{"compound": "3R-zinc thioindate", "method": "PET-OMAD-S+D3(BJ) (machine-learned potential)", "formation energy [eV per atom]": -0.68}
{"compound": "PbBiO(AsO4)", "space_group": "C2/m", "method": "r2SCAN", "formation energy [eV per atom]": -1.42}
{"compound": "Hf6RuSb2", "space_group": "P-62m", "method": "r2SCAN", "formation energy [eV per atom]": -0.55}
{"compound": "CdI2-type manganous iodide", "method": "r2SCANh", "formation energy [eV per atom]": -0.95, "lab value": "formation enthalpy -59.3 kcal/mol, or -0.857 eV/atom (298 K)"}